Computed values

Task: estimate the r²SCAN result for Co3Fe2Mn (P4/mmm).
Answer: one-dimensional rms displacement of Mn atoms at 298 K 0.058 angstrom, one-dimensional rms displacement of Fe atoms at 298 K 0.057 angstrom and one-dimensional rms displacement of Co atoms at 298 K 0.057 angstrom

Q: What does r²SCAN give for NiScSi (Pnma)?
A: The colour parameter L* is 74, the CIELAB a* is 3, the CIE 1976 b* coordinate is 4 and the colour coordinate C* (CIELAB) is 5.

Q: What does r²SCAN give for a-W0.49Ni0.3N0.21 (remark: a learned potential made the glass)?
A: The density is 14.5 g/cc.

Task: estimate the r2SCAN+rVV10 result for C18H20CoN4O6 (P-1).
Answer: band gap pressure coefficient -32.0 meV/GPa, computed band gap volume deformation potential 0.68 eV, computed volume deformation potential of the minimum direct band gap 0.95 eV, slope of ln(magnetic moment) vs. ln(volume) 0.00 and bulk modulus under hydrostatic loading 21.4 GPa